Simulation summary

SnBaO<sub>2</sub>S in P4/mmm by CHGNet 0.3.0 (machine-learned potential) => volume of the conventional unit cell (Z = 1) 92.84 Å³, volume per atom 18.57 Å³
Sr2Zr3O8 in C2/m by MACE-MPA-0 (machine-learned potential) => unit-cell volume 414.3 Å³, number of atoms in the cell 26
FeNi<sub>2</sub>Pd<sub>4</sub>Co in P4mm by EAM (force field) => unit cell volume 105.6 Å³, number of formula units Z 1, volume per atom 13.20 Å³
CdHg5S2Se4 in P1 by Stillinger-Weber (force field) => unit cell volume 324.4 Å³, number of formula units Z 1, volume per atom 27.03 Å³